Simulation summary

| Crystal | Symmetry | Method | Remark | Computed absorption onset relative to the band gap [eV] | Threshold energy for direct absorption of 10 per micrometer [eV] | Direct contribution to the absorption coefficient at 589 nm [per μm] | Limiting efficiency of a 0.5-micrometre-thick solar cell based on the direct absorption spectrum [%] |
|---|---|---|---|---|---|---|---|
| MoInO4 | P2_1/c, #14 | r²SCAN+U shifted to the HSE06 gap | - | 0.15 | 2.38 | 6.2 | 24.4 |
| Tl2Ag3P3O12 | C2/c, #15 | r²SCAN shifted to the HSE06 gap | - | 0.94 | 5.05 | 0.00 | 6.3 |
| C34H28O16 | P-1, #2 | r²SCAN+rVV10 shifted to the HSE06 gap | - | 0.01 | 3.07 | 2.0 | 20.0 |
| GdTeCl | P4/nmm, #129 | r²SCAN+rVV10 shifted to the HSE06 gap | - | 0.39 | 2.08 | 11 | 23.5 |
| RbAgUS3 | Cmcm | r²SCAN+rVV10 shifted to the HSE06 gap | - | 0.17 | 2.85 | 0.00 | 10.4 |
| RbAg3GeS4 | P21/m | r²SCAN+rVV10 shifted to the HSE06 gap | - | 0.33 | 3.48 | 0.00 | 11.1 |
| Na2BaSr2Sn2 | R-3m | r²SCAN shifted to the HSE06 gap | - | 0.41 | 1.16 | 41 | 15.2 |
| C9H12Br2CuN4O3 | P-1, #2 | r²SCAN+rVV10 shifted to the HSE06 gap | - | 0.01 | 3.32 | 0.00 | 5.2 |
| TmTb2Li3Se6 | C2/m, #12 | r²SCAN shifted to the HSE06 gap | 4f levels left out | 1.16 | 3.57 | 0.00 | 0.9 |
| C9H11N3O2S | P-1, #2 | r²SCAN+rVV10 shifted to the HSE06 gap | - | 0.14 | 3.09 | 0.00 | 4.9 |
| Li2TlCrBr6 | R3 | r²SCAN+U+rVV10 shifted to the HSE06 gap | - | 0.15 | 2.45 | 0.00 | 11.1 |
| NpBaCs2Se4 | P2/m, #10 | r²SCAN+rVV10 shifted to the HSE06 gap | - | 0.22 | 2.52 | 1.3 | 19.7 |